vdW-DF2 predicts that neutral Cu_{Ru} in RuCuCo2Al4 (I4/mmm) (32-site supercell, all Δμ = 0 relative to the elemental phases) has a defect formation energy of 1.11 eV.
r²SCAN gives Mg2IrIn (P4/mmm) a density of states at the Fermi level with spin-orbit coupling of 0.31 per eV per atom.
r²SCAN + SOC predicts that Fr2KGdCl6 (Fm-3m) has a Gd orbital moment for magnetization along the a axis of 0.013 Bohr magnetons.
HSE06 predicts that Li2AgTaSe2S2 (Fmm2) has an atomic volume of 24.0 Å³/atom.
r²SCAN predicts that Y3PtGa3Sn2 (P-62m) has an occupation n_4d per Y atom of 2.1, a centre of gravity of the occupied Y 4d states with respect to the Fermi energy of -2.73 eV, an occupation n_5d per Pt atom of 8.9, a centre of gravity of the occupied Pt 5d states with respect to the Fermi energy of -4.15 eV, an occupation n_4s per Ga atom of 1.1 and a centre of gravity of the occupied Ga 4s states with respect to the Fermi energy of -6.88 eV.
vdW-DF3-opt1 predicts that the BaCoSi2(100) surface (Pmmn) (d_slab = 5.8 Å) has a calculated VBM–CBM gap of 0.00 eV.
HISS gives GeC (P3m1) a calculated VBM–CBM gap of 3.20 eV.
PBEsol gives Li6AsP (P-6m2) (remark: without LO-TO splitting) a highest optical phonon frequency at Γ of 482 cm^-1.
r²SCAN gives the (101) surface of CuPS3 (P42/mnm) (ending in S over Cu) a surface energy γ of 0.17 J/m2.
HISS predicts that neutral V_{Al} in Co7Al (Fm-3m) (cell size N_atoms = 32) (remark: doubtful: the cells may be in different spin or electronic states, so their differences needn't come from the stated change) has a density of electronic states g(E) within roughly 0.4 eV on either side of the Fermi level of 0.144 states/eV per atom, a spin polarisation near the Fermi level of 68.41 %, a total spin moment per cell of 51.01 Bohr magnetons and a maximum spin magnetic moment on a single atom of 2.187 Bohr magnetons.
Meep, on r²SCAN with the gap of HSE06 gives Pb2ZrTiO6 (R3) a flat-lens zone efficiency at λ = 532 nm of 59 %.
r²SCAN + SOC gives Rb2KAu3Sb2 (R-3m) a hole-band spin splitting of 0.00 meV, a valence-band spin-splitting coefficient α of 0.00 eV Å, a CB spin splitting of 0.00 meV and a CB spin-splitting coefficient α of 0.00 eV Å.
r²SCAN+rVV10 with HSE06 band edges gives V_{K} in K2Au2SnS4 (P-1) (on the 2i (0.03, 0.26, 0.08) site) (remark: further charges may be stable) a no-phonon line energy for electron trapping by the defect in charge state 0 of 2.09 eV, a lattice relaxation energy for electron capture by the 0 charge state of 0.92 eV, an average phonon energy ⟨ħω⟩ for electron trapping at a defect of charge 0 of 18 meV, a lower-bound Huang-Rhys factor for capture of an electron by the defect with charge 0 of 50.2, a classical barrier height Eb for radiationless electron capture at defect charge 0 of 0.37 eV and a vertical emission energy for radiative electron capture by the 0 state of 1.17 eV.
r²SCAN+rVV10 predicts that TaNbSe (P4/nmm) has a layer strain upon isolation from the bulk of -0.2 %, an interlayer spacing in the crystal of 9.90 Å and a min. interlayer contact length of 3.61 Å.
r²SCAN+U predicts that KMnCl3·2H2O (P-1) has a C45 of 2.0 GPa, a C46 of 1.0 GPa and a C56 of 0.6 GPa.
r²SCAN gives Th2Ru2Tl (Cmmm) an unscreened plasma energy of the conduction electrons of 4.41 eV, a smallest principal value of unscreened ħω_p of 2.84 eV, a lowest volume plasmon energy Ep of 13.41 eV, a fraction of incident sunlight absorbed by an opaque specimen of 43 %, a visible light transmission (VLT) through a 10 nm film of 20 % and a spectral width of the hyperbolic regime of 0.00 eV.
r²SCAN+rVV10 with HSE06 band edges gives C2/m Y2Si2O7 (110)/F-43m CdSe (110) a ΔEv (Y2Si2O7 relative to CdSe) of -2.33 eV and a ΔEc (Y2Si2O7 relative to CdSe) of 2.90 eV.
HSE06 gives Pu(SO4)(TeO3) (P2_1/c) a calculated smallest valence-to-conduction band separation at the same k-point of 3.11 eV.
r²SCAN gives KMg4(PO4)3 (Pnnm) an E_f of -2.82 eV/atom.
r²SCAN+rVV10 gives Ta2NiSe5 (Cmcm) a density of states at the Fermi level with spin-orbit coupling of 0.18 per eV per atom.
PET-OMat-S (machine-learned potential) predicts that TaTi3C2N2 (P-6m2) (remark: without LO-TO splitting) has a highest optical phonon frequency at Γ of 729 cm^-1.
r²SCAN+D3(BJ)-ATM gives RbCdInBr6 (P312) an E_f of -1.43 eV/atom.
BEEF-vdW gives Mg_{Zn} in Zr4ZnN3 (P6_3/mmc) (site fraction 1/6) a density of electronic states g(E) within roughly 0.4 eV on either side of the Fermi level of 0.438 states/eV per atom.
r²SCAN predicts that Sr2LiCuP2 (Pmm2) (1 + 1 superlattice) has an atomic volume of 21.6 Å³/atom.